First-principles data

Calculations on a Se_Sb center in antimonselite (antimony selenide) (Wyckoff position 4c at (0.03, 0.25, 0.17), growth conditions giving the defect its lowest formation energy) with r2SCAN+rVV10 with HSE06 band edges (remark: further charges may be stable) yield a defect formation energy at mid-gap of 0.62 eV. With r2SCAN with HSE06 band edges, we obtain for a V_O center in OPYZn (#166) (Δμ at the growth limit of lowest defect ΔHf) (remark: further charges may be stable) a defect formation energy at mid-gap of 1.95 eV. Calculations on a P_Si center in high-temperature clinoenstatite (magnesium metasilicate) (#15) (Δμ at the growth limit of lowest defect ΔHf) with r2SCAN with HSE06 band edges yield a defect formation energy at mid-gap of 0.37 eV.